DFT results

## Ca₄Sr₂Ba in P3m1, (112̄0) slab, 8.0 Å thick film
HSE06 hybrid DFT results
computed energy band gap: 0.0 eV

## CuPd₆Mg₅ in Immm
r2SCAN meta-GGA results
computed energy band gap: 0.0 eV

## MgPa2S5 in Pbam
r2SCAN meta-GGA results
computed energy band gap: 0.2 eV

## Na2GeN2 in C2/m
HSE06 hybrid DFT results
computed energy band gap: 1.5 eV

## Cs2RbScF6 in I4/m
HSE06 hybrid DFT results
computed energy band gap: 8.8 eV

## Co₅Mo in Cmmm, at the lattice parameters of FeCo₅
HISS results
computed energy band gap: 0.0 eV

## Bi3TiO7 in C2221
HSE06 hybrid DFT results
computed energy band gap: 0.1 eV

## BiAu₂Rb₄P in Amm2
HSE06 hybrid DFT results
computed energy band gap: 1.6 eV

## ZrBi₂Li₂O₄Se₂ in I4/mmm
SCAN0 results
computed energy band gap: 3.3 eV

## PdZn₄La in F4̄3m
HSE06 hybrid DFT results
computed energy band gap: 0.0 eV

## Bi₂Zn₂Ca in P3̄m1
HSE06 hybrid DFT results
computed energy band gap: 0.0 eV

## Zn5CdTe6 in P31m
HSE06 hybrid DFT results
computed energy band gap: 2.1 eV

## Ti₅MoN₆ in P4/mmm
HSE06 hybrid DFT results
computed energy band gap: 0.0 eV

## Ge₅Te₆ in R3̄m, (0001)-plane biaxial strain: -1%
rev-vdW-DF2 results
computed energy band gap: 0.0 eV

## AlSb in P4₂/mnm, at the lattice parameters of GaSb
HSE06 hybrid DFT results
computed energy band gap: 1.3 eV
observed: unstrained AlSb (phase not stated): band gap 1.6 eV (indirect, approximate absorption edge, optical absorption)

## Li2ZnMnF6 in R3
HSE06 hybrid DFT results
computed energy band gap: 5.2 eV

## YbNi4Cd in F-43m
rev-vdW-DF2 results
remark: 4f levels left out
computed energy band gap: 0.0 eV

## PdMg₂ in I4/mcm
DFT (PBEsol) results
computed energy band gap: 0.0 eV

## AlGa₃N₄ in I4̄2m, (001)-plane biaxial strain: +1.2%
DD-RSH-CAM results
computed energy band gap: 3.9 eV
observed: Al0.25Ga0.75N (alloy, amorphous): optical gap 4.1 eV (film, from transmission cutoff near 300 nm, UV-visible transmission)

## Eu₂O₂Te in I4/mmm
HSE06 hybrid DFT results
computed energy band gap: 0.0 eV

## Pu₂HoBa₃O₉ in P3̄m1
HSE06 hybrid DFT results
remark: 4f levels left out
computed energy band gap: 1.6 eV

## W₀.₈₈₉Mo₀.₁₁₁Se₂ in P6₃/mmc, random alloy
HSE06 hybrid DFT results
computed energy band gap: 1.5 eV

## MoIr2Co in Ama2
r2SCAN+rVV10 results
computed energy band gap: 0.0 eV

## SnRaLiNaSe₄ in I4̄
DD-r2SCANH results
computed energy band gap: 3.4 eV

## HgCu₂O₄ in I4₁/a
r2SCAN meta-GGA results
computed energy band gap: 0.5 eV

## NpMgKCl₆ in P3̄1c
r2SCAN+rVV10 results
computed energy band gap: 2.0 eV

## SnMgLa₂ in P4/mmm
r2SCAN meta-GGA results
computed energy band gap: 0.0 eV

## TaTl₂Br₄Cl₂ in C2/m
HSE06 hybrid DFT results
computed energy band gap: 1.5 eV

## SnPbSc₂O₆ in R3̄
M06-SX results
computed energy band gap: 4.8 eV

## W₂BaO₇ in I4/mmm
r2SCAN meta-GGA results
computed energy band gap: 0.3 eV

## half-Heusler BiRhZr
HSE06 hybrid DFT results
computed energy band gap: 1.3 eV

## Ga₂AgS₃Br in Cm, at the lattice parameters of AgGa₂S₃I
HSE06 hybrid DFT results
computed energy band gap: 2.4 eV